{"compound": "LuNbO4", "space_group": "F-43m", "method": "r2SCAN+D3(BJ)", "energy of formation [eV per atom]": -3.08}
{"compound": "CsRb₂OsBr₈", "space_group": "P-1", "method": "r2SCAN+rVV10", "volume [Å³ per atom]": 34.5}
{"compound": "1:2 ordered perovskite barium magnesium tantalate", "method": "r2SCAN", "highest phonon frequency [cm-1]": 820, "highest longitudinal phonon frequency at gamma [cm-1]": 813, "mean phonon frequency [cm-1]": 311, "Debye temperature of the mean phonon frequency [K]": 596, "widest phonon gap [cm-1]": 48, "zero point energy [meV/atom]": 57.8}
{"compound": "TaNb₅", "space_group": "Cmmm", "method": "the RPA on a reaction (on r2SCAN's orbitals)", "energy given off on taking up H2 by the RPA [eV per molecule]": 1.01}
{"compound": "Rb₂La₂CeO₆", "space_group": "C2/m", "method": "r2SCAN", "volume [Å³ per atom]": 21.0}
{"compound": "CaVBr₄", "space_group": "C2/m", "method": "HSE06", "sizes of the largest moments within atomic spheres (V) [μB]": 2.61}
{"compound": "amorphous Ti₀.₃₃₃₃O₀.₆₆₆₇", "system": "silver interstitial (Agᵢ), site-to-site average", "method": "HSE06", "remark": "this method missed its lab check; a learned potential made the glass", "vertical level above valence band (charge +2 to +1) [eV]": 2.35, "vertical level below conduction band (charge +2 to +1) [eV]": 1.89, "vertical level above valence band (charge +1 to +2) [eV]": 0.18, "vertical level below conduction band (charge +1 to +2) [eV]": 4.06}
{"compound": "AgMnTe₂", "space_group": "P1", "method": "r2SCAN+rVV10", "states at Fermi level with spin-orbit coupling [per eV per atom]": 0.29}
{"compound": "TiSn7O16", "space_group": "Immm", "system": "holes", "method": "HSE06+SOC", "highest power factor over relaxation time (300 K) [×10¹⁰ W/(m K² s)]": 4.8, "highest power factor over relaxation time (600 K) [×10¹⁰ W/(m K² s)]": 12, "highest power factor over relaxation time (900 K) [×10¹⁰ W/(m K² s)]": 16}
{"compound": "calcium hafnate (CaHfO₃)", "space_group": "R-3c", "method": "r2SCAN", "quadrupole coupling size (Hf) [MHz]": 573, "highest NQR line (Hf) [MHz]": 123, "field gradient Vzz (O) [×10²¹ V/m²]": 1.48, "field gradient's asymmetry (O)": 0.17, "quadrupole coupling size (O) [MHz]": 0.913, "highest NQR line (O) [MHz]": 0.272}
{"compound": "NaCaTlPb", "space_group": "F-43m", "method": "r2SCAN", "plasmonic quality −ε1/ε2 at 633 nm": 3.6, "sunlight absorbed by an opaque piece [%]": 17, "daylight through a 10 nm film [%]": 50, "mean interband ε2 from 800 to 2500 nm": 112}
{"compound": "MnSbF₂", "space_group": "R-3m", "method": "r2SCAN+U+rVV10", "unscreened plasma energy of free electrons [eV]": 6.56, "least unscreened plasma energy over polarisations [eV]": 0.12, "lowest plasmon [eV]": 6.15, "interband onset [eV]": 1.92, "plasmonic quality −ε1/ε2 at 633 nm": 0.25, "sunlight absorbed by an opaque piece [%]": 39}
{"compound": "SnP₄O₁₂", "space_group": "Pbcn", "system": "(001) facet, terminated by O (out of 3 O), with O, O, a half layer of P, P, O, 2 O (out of 3 O) and Sn beneath, from the bulk band edges", "method": "HSE06", "surface electron affinity [eV]": 6.74}
{"compound": "Ga₂TeSe₂", "space_group": "I4₁md", "system": "nitrogen substitutional on tellurium (N_Te)", "method": "r2SCAN+rVV10 with HSE06 band edges", "transition level above valence band (0/-1) [eV]": 0.84, "transition level below conduction band (0/-1) [eV]": 1.69}
{"compound": "Ti₂Te₅Se", "space_group": "Pm", "method": "r2SCAN", "remark": "doubtful: it includes the strain energy of another functional's geometry", "energy of mixing from TiSe3 and TiTe3 in the P21/m structure [meV/atom]": 4.584}
{"compound": "Rb2CuCl4·2H2O", "space_group": "P42/mnm", "method": "r2SCAN+U", "energy above hull [meV/atom]": 1, "density [g/cm³]": 2.94}